Calculated properties

Compound; Space group; Functional; Ba 5d PDOS at E_F (states/eV/Ba atom); Au 5d PDOS at E_F (states/eV/Au atom); Al 3p PDOS at E_F (states/eV/Al atom)
Al3Au2Ba3; Cmcm; r2SCAN meta-GGA; 0.67; 0.092; 0.71